With r2SCAN+SOC, we obtain for C15H16N4O2 in Cc an electronic band gap at the r2SCAN+SOC level of 3.49 eV.
With r2SCAN+SOC, we obtain for beryllium diphosphide (BeP2) in P2_1/c an electronic band gap at the r2SCAN+SOC level of 1.23 eV.
With r2SCAN+SOC, we obtain for magnesium hexafluorozirconate (MgZrF6) in Fm-3m an electronic band gap at the r2SCAN+SOC level of 7.55 eV.
Calculations on C5H7ClNO4PZn in P21/c with r2SCAN+SOC yield an electronic band gap at the r2SCAN+SOC level of 3.72 eV.
Calculations on Ba2LaInS5 in Cmc21 with r2SCAN+SOC yield an electronic band gap at the r2SCAN+SOC level of 1.98 eV.
With r2SCAN+SOC, we obtain for BaAgBr3 in C2/m an electronic band gap at the r2SCAN+SOC level of 3.32 eV.
With r2SCAN+SOC, we obtain for KSiF5 in Imm2 an electronic band gap at the r2SCAN+SOC level of 7.66 eV.
Calculations on C10H12AgN5O3 in C2/c with r2SCAN+SOC yield an electronic band gap at the r2SCAN+SOC level of 2.91 eV.